Q: What does r2SCAN+rVV10 with HSE06 band edges give for Fd-3m Si(100) on P-4m2 AlInP2(100) [zincblende (110)]?
A: The valence band offset ΔE<sub>v</sub> (positive if lower in AlInP<sub>2</sub>) is 0.41 eV and the conduction band offset ΔE<sub>c</sub> (positive if lower in AlInP<sub>2</sub>) is -0.66 eV.

Task: estimate the r2SCAN+rVV10 with HSE06 band edges result for P42/mnm SnO2(110) on F-43m SiGe(110).
Answer: valence band offset ΔE<sub>v</sub> (positive if lower in SiGe) -3.16 eV and conduction band offset ΔE<sub>c</sub> (positive if lower in SiGe) -1.31 eV

Task: estimate the r2SCAN+rVV10 with HSE06 band edges result for the Ca<sub>3</sub>Ti<sub>2</sub>O<sub>7</sub>(110) (Cmc2<sub>1</sub>)/Ta<sub>3</sub>N<sub>5</sub>(110) (Cmcm) heterointerface.
Answer: valence band offset ΔE<sub>v</sub> (positive if lower in Ta<sub>3</sub>N<sub>5</sub>) -2.42 eV and conduction band offset ΔE<sub>c</sub> (positive if lower in Ta<sub>3</sub>N<sub>5</sub>) -0.622 eV

Q: What does r2SCAN+rVV10 with HSE06 band edges give for the ZnS(10-10) (P6<sub>3</sub>mc) [4H polytype]/Au<sub>2</sub>O<sub>3</sub>(100) (Fdd2) heterointerface?
A: The valence band offset ΔE<sub>v</sub> (positive if lower in Au<sub>2</sub>O<sub>3</sub>) is 0.177 eV and the conduction band offset ΔE<sub>c</sub> (positive if lower in Au<sub>2</sub>O<sub>3</sub>) is 1.12 eV.

Q: What does r2SCAN+rVV10 with dielectric-dependent hybrid r2SCAN band edges give for the GaP(110) (F-43m)/Si<sub>3</sub>Ge(112) (P-4m2) [diamond structure (110)] heterointerface (remark: not checked against measurements)?
A: The valence band offset ΔE<sub>v</sub> (positive if lower in Si<sub>3</sub>Ge) is -0.71 eV and the conduction band offset ΔE<sub>c</sub> (positive if lower in Si<sub>3</sub>Ge) is 0.79 eV.

Task: estimate the r2SCAN+rVV10 with HSE06 band edges result for the RuGa<sub>2</sub>(001) (Fddd)/AlAs(111)A (F-43m) heterointerface.
Answer: valence band offset ΔE<sub>v</sub> (positive if lower in AlAs) 0.868 eV and conduction band offset ΔE<sub>c</sub> (positive if lower in AlAs) -0.522 eV

Task: estimate the r2SCAN+rVV10 result for the CuBr(110) (F-43m)/AlInP<sub>2</sub>(100) (P-4m2) [zincblende (110)] heterointerface, fit 3 (remark: this method missed its lab check).
Answer: valence band offset ΔE<sub>v</sub> (positive if lower in AlInP<sub>2</sub>) 0.19 eV and conduction band offset ΔE<sub>c</sub> (positive if lower in AlInP<sub>2</sub>) -0.74 eV

Task: estimate the r2SCAN+rVV10 with HSE06 band edges result for the SiC<sub>2</sub>N<sub>4</sub>(100) (Pn-3m)/BeS(100) (F-43m) heterointerface, fit 2.
Answer: valence band offset ΔE<sub>v</sub> (positive if lower in BeS) -0.00169 eV and conduction band offset ΔE<sub>c</sub> (positive if lower in BeS) 1.48 eV

Q: What does r2SCAN+rVV10 with HSE06 band edges give for the CdZnTe<sub>2</sub>(100) (P-4m2) [zincblende (110)]/SiC(110) (F-43m) heterointerface?
A: The valence band offset ΔE<sub>v</sub> (positive if lower in SiC) is 0.96 eV and the conduction band offset ΔE<sub>c</sub> (positive if lower in SiC) is 0.26 eV.

Q: What does r2SCAN+rVV10 with HSE06 band edges give for the SiO<sub>2</sub>(001) (P4<sub>1</sub>2<sub>1</sub>2)/NaErS<sub>2</sub>(10-14) (R-3m) heterointerface (remark: 4f levels left out)?
A: The valence band offset ΔE<sub>v</sub> (positive if lower in NaErS<sub>2</sub>) is -3.70 eV and the conduction band offset ΔE<sub>c</sub> (positive if lower in NaErS<sub>2</sub>) is 0.72 eV.

Task: estimate the r2SCAN+rVV10 with HSE06 band edges result for Cmc21 BaMgF4(010) on Pnma LaYO3(100).
Answer: valence band offset ΔE<sub>v</sub> (positive if lower in LaYO<sub>3</sub>) -3.58 eV and conduction band offset ΔE<sub>c</sub> (positive if lower in LaYO<sub>3</sub>) -0.471 eV

Q: What does r2SCAN+rVV10 with HSE06 band edges give for Cmc21 Rb2S3(100) on Cmcm Ta3N5(001)?
A: The valence band offset ΔE<sub>v</sub> (positive if lower in Ta<sub>3</sub>N<sub>5</sub>) is 0.716 eV and the conduction band offset ΔE<sub>c</sub> (positive if lower in Ta<sub>3</sub>N<sub>5</sub>) is 0.876 eV.

Task: estimate the r2SCAN+rVV10 with HSE06 band edges result for the SnF<sub>4</sub>(001) (I4/mmm)/CsCl(100) (Pm-3m) heterointerface.
Answer: valence band offset ΔE<sub>v</sub> (positive if lower in CsCl) -3.95 eV and conduction band offset ΔE<sub>c</sub> (positive if lower in CsCl) -5.00 eV

Q: What does HSE06 hybrid DFT give for the InGaAs<sub>2</sub>(112) (P-4m2) [zincblende (110)]/CuBr(110) (F-43m) heterointerface (remark: not checked against measurements)?
A: The valence band offset ΔE<sub>v</sub> (positive if lower in CuBr) is 0.52 eV and the conduction band offset ΔE<sub>c</sub> (positive if lower in CuBr) is -1.07 eV.

Q: What does r2SCAN+rVV10 with HSE06 band edges give for the BaCO<sub>3</sub>(001) (Pnma)/Ba<sub>4</sub>Ta<sub>2</sub>O<sub>9</sub>(0001) (P6<sub>3</sub>/m) heterointerface?
A: The valence band offset ΔE<sub>v</sub> (positive if lower in Ba<sub>4</sub>Ta<sub>2</sub>O<sub>9</sub>) is -0.93 eV and the conduction band offset ΔE<sub>c</sub> (positive if lower in Ba<sub>4</sub>Ta<sub>2</sub>O<sub>9</sub>) is -0.26 eV.

Task: estimate the r2SCAN+rVV10 with HSE06 band edges result for the Sr<sub>2</sub>TiO<sub>4</sub>(001) (I4/mmm)/Cu<sub>3</sub>NbSe<sub>4</sub>(100) (P-43m) heterointerface.
Answer: valence band offset ΔE<sub>v</sub> (positive if lower in Cu<sub>3</sub>NbSe<sub>4</sub>) -0.490 eV and conduction band offset ΔE<sub>c</sub> (positive if lower in Cu<sub>3</sub>NbSe<sub>4</sub>) 0.896 eV

Q: What does r2SCAN+rVV10 with HSE06 band edges give for the InP(110) (F-43m)/CaCN<sub>2</sub>(11-20) (R-3m) heterointerface?
A: The valence band offset ΔE<sub>v</sub> (positive if lower in CaCN<sub>2</sub>) is 1.17 eV and the conduction band offset ΔE<sub>c</sub> (positive if lower in CaCN<sub>2</sub>) is -2.30 eV.

Q: What does r2SCAN+rVV10 with HSE06 band edges give for I-42d ZnGeAs2(110) on P-4m2 InGaP2(112) [zincblende (110)], fit 2 (remark: not checked against measurements)?
A: The valence band offset ΔE<sub>v</sub> (positive if lower in InGaP<sub>2</sub>) is 0.49 eV and the conduction band offset ΔE<sub>c</sub> (positive if lower in InGaP<sub>2</sub>) is -0.27 eV.

Task: estimate the r2SCAN+rVV10 with HSE06 band edges result for the BeSe(111)B (F-43m)/BaTiF<sub>6</sub>(11-20) (R-3m) heterointerface, fit 4.
Answer: valence band offset ΔE<sub>v</sub> (positive if lower in BaTiF<sub>6</sub>) 5.84 eV and conduction band offset ΔE<sub>c</sub> (positive if lower in BaTiF<sub>6</sub>) 2.54 eV

Task: estimate the r2SCAN+rVV10 with HSE06 band edges result for the PtO<sub>2</sub>(110) (Pnnm)/Ag<sub>2</sub>SiS<sub>3</sub>(001) (P2<sub>1</sub>/c) heterointerface.
Answer: valence band offset ΔE<sub>v</sub> (positive if lower in Ag<sub>2</sub>SiS<sub>3</sub>) -0.49 eV and conduction band offset ΔE<sub>c</sub> (positive if lower in Ag<sub>2</sub>SiS<sub>3</sub>) -0.88 eV

Task: estimate the r2SCAN+rVV10 with HSE06 band edges result for the Pb<sub>3</sub>O<sub>4</sub>(100) (Pbam)/BAs(110) (F-43m) heterointerface.
Answer: valence band offset ΔE<sub>v</sub> (positive if lower in BAs) -1.41 eV and conduction band offset ΔE<sub>c</sub> (positive if lower in BAs) -1.42 eV

Task: estimate the r2SCAN+rVV10 with HSE06 band edges result for the Ba<sub>4</sub>Ta<sub>2</sub>O<sub>9</sub>(10-10) (P6<sub>3</sub>/m)/InP(110) (F-43m) heterointerface.
Answer: valence band offset ΔE<sub>v</sub> (positive if lower in InP) -1.04 eV and conduction band offset ΔE<sub>c</sub> (positive if lower in InP) 3.17 eV

Task: estimate the r2SCAN+rVV10 with HSE06 band edges result for the Zr<sub>3</sub>GeO<sub>8</sub>(101) (I-42m)/As<sub>2</sub>Te<sub>3</sub>(001) (C2/m) heterointerface.
Answer: valence band offset ΔE<sub>v</sub> (positive if lower in As<sub>2</sub>Te<sub>3</sub>) -2.90 eV and conduction band offset ΔE<sub>c</sub> (positive if lower in As<sub>2</sub>Te<sub>3</sub>) 2.15 eV

Q: What does r2SCAN+rVV10 with HSE06 band edges give for I-42d SiO2(101) on Fd-3m C(111)?
A: The valence band offset ΔE<sub>v</sub> (positive if lower in C) is -3.18 eV and the conduction band offset ΔE<sub>c</sub> (positive if lower in C) is -0.653 eV.